Simulation summary

Compound, Space group, Theory, Result
Ba2GeI6, "R-3m, rhombohedral", HSE06+D3(BJ), cell volume (hexagonal axes) 1165 Å³; number of atoms in the cell 27
CuZr, "Pm-3m, cubic", r2SCAN, cell volume (Z = 1) 34.47 Å³